Simulation summary

Crystal; Symmetry; Functional; Volume-normalised absorption cross-section of a small spherical particle in water over 400–700 nm [μm²/μm³]; Volume-normalised absorption cross-section of a small spherical particle in water over 700–1350 nm [μm²/μm³]
Mg2Pt5Sb; Pbam; r²SCAN; 14; 2.9
Ca3Cu3Si; C2/m; r²SCAN; 32; 6.0